r2SCAN predicts that Y₅MgRu₄ (space group P4/mmm, tetragonal) has a modulus of rigidity of 39.5 GPa, a tensile modulus of 102 GPa, a Poisson's ratio ν of 0.29, a volumetric mass density of 6.79 g/cm3, a bulk modulus of 78.0 GPa and a Ranganathan–Ostoja-Starzewski anisotropy index of 0.47. r2SCAN+rVV10 gives TaSe₄ (space group P4/mcc, tetragonal) a modulus of rigidity of 41 GPa and a tensile modulus of 100 GPa. r2SCAN predicts that Y₄NiSe₂S (space group P2/m, monoclinic) has a modulus of rigidity of 42.9 GPa, a tensile modulus of 108 GPa, a Poisson's ratio ν of 0.26, a volumetric mass density of 5.44 g/cm3, a bulk modulus of 75.3 GPa and a Ranganathan–Ostoja-Starzewski anisotropy index of 0.46. r2SCAN gives CoPd₅Si₂ (space group Pmn2₁, orthorhombic) a modulus of rigidity of 45 GPa and a tensile modulus of 124 GPa.